| Crystal | Symmetry | System | Method | Formation energy [eV atom⁻¹] |
|---|---|---|---|---|
| zinc gallium oxide Zn11Ga2O14 | R3m, No. 160 | nonmagnetic calculation | r²SCAN+U | -1.78 |
| BaGe2S5 | Fd-3m | - | r²SCAN+rVV10 | -1.00 |